Computed values

## Pa₂Ac₃N₅S₂ (No. 139)
r²SCAN results
Pa 5f orbital occupancy per atom: 1.7
band center ε_5f − E_VBM of occupied Pa states: -2.01 eV
N 2p orbital occupancy per atom: 3.8
band center ε_2p − E_VBM of occupied N states: -2.47 eV
S 3p orbital occupancy per atom: 4.5
band center ε_3p − E_VBM of occupied S states: -2.86 eV

## Ga₂TeS₄ (No. 87)
r²SCAN+rVV10 results
Ga 4s orbital occupancy per atom: 1.0
band center ε_4s − E_VBM of occupied Ga states: -7.72 eV
Ga 4p orbital occupancy per atom: 1.7
Te 5s orbital occupancy per atom: 2.0
band center ε_5s − E_VBM of occupied Te states: -10.04 eV
Te 5p orbital occupancy per atom: 3.6

## perovskite gadolinium manganite
r²SCAN+U results
O 2p orbital occupancy per atom: 5.0
band center ε_2p − E_VBM of occupied O states: -3.73 eV

## MgHfIrPd (F-43m)
r²SCAN results
Hf 5d orbital occupancy per atom: 3.0
DOS-weighted average of E − EF over occupied Hf 5d states: -3.20 eV
Ir 5d orbital occupancy per atom: 8.2
DOS-weighted average of E − EF over occupied Ir 5d states: -2.94 eV
Pd 4d orbital occupancy per atom: 9.3
DOS-weighted average of E − EF over occupied Pd 4d states: -3.85 eV

## LaScGe (I4/mmm)
r²SCAN results
Ge 4s orbital occupancy per atom: 1.4
DOS-weighted average of E − EF over occupied Ge 4s states: -8.13 eV
Ge 4p orbital occupancy per atom: 3.2
DOS-weighted average of E − EF over occupied Ge 4p states: -1.93 eV

## Ga₄Pt₃IrCa₂ (No. 115)
r²SCAN results
Ga 4p orbital occupancy per atom: 2.3
DOS-weighted average of E − EF over occupied Ga 4p states: -3.58 eV

## NpPtBa₂O₆ (No. 12)
r²SCAN+U results
Ba 5p orbital occupancy per atom: 5.9
band center ε_5p − E_VBM of occupied Ba states: -12.17 eV
Pt 5d orbital occupancy per atom: 8.2
band center ε_5d − E_VBM of occupied Pt states: -2.33 eV
Np 6d orbital occupancy per atom: 1.7
band center ε_6d − E_VBM of occupied Np states: -4.53 eV

## Pd₃Fr₂Po₄ (No. 69)
r²SCAN+rVV10 results
Pd 4d orbital occupancy per atom: 9.2
band center ε_4d − E_VBM of occupied Pd states: -2.66 eV
Po 6p orbital occupancy per atom: 4.4
band center ε_6p − E_VBM of occupied Po states: -2.64 eV

## LaTiSbO6 (P312)
r²SCAN results
Sb 5s orbital occupancy per atom: 0.7
band center ε_5s − E_VBM of occupied Sb states: -6.98 eV
Sb 5p orbital occupancy per atom: 1.0
band center ε_5p − E_VBM of occupied Sb states: -4.01 eV
O 2p orbital occupancy per atom: 4.9
band center ε_2p − E_VBM of occupied O states: -1.70 eV

## In₃La₂ (No. 43)
r²SCAN results
La 5d orbital occupancy per atom: 2.1
DOS-weighted average of E − EF over occupied La 5d states: -1.56 eV
La 4f orbital occupancy per atom: 0.1
DOS-weighted average of E − EF over occupied La 4f states: -1.06 eV
In 5s orbital occupancy per atom: 1.1
DOS-weighted average of E − EF over occupied In 5s states: -5.37 eV

## ULi₂KBr₆ (No. 15)
r²SCAN+U results
K 3p orbital occupancy per atom: 6.0
band center ε_3p − E_VBM of occupied K states: -13.98 eV
U 6d orbital occupancy per atom: 1.7
U 5f orbital occupancy per atom: 3.2
band center ε_5f − E_VBM of occupied U states: -0.10 eV
Br 4p orbital occupancy per atom: 5.5

## GaPtIrMn (No. 119)
r²SCAN results
Mn 3d orbital occupancy per atom: 5.5
DOS-weighted average of E − EF over occupied Mn 3d states: -3.28 eV
Ir 5d orbital occupancy per atom: 8.2
DOS-weighted average of E − EF over occupied Ir 5d states: -3.02 eV
Pt 5d orbital occupancy per atom: 9.0
DOS-weighted average of E − EF over occupied Pt 5d states: -4.09 eV